NaNiAsO4 in R-3, #148
functional: r²SCAN
magnetic moment per formula unit: 0.00 μB

Lu3O4Cl in R-3m, #166
functional: r²SCAN
net magnetic moment: 0.00 μB per formula unit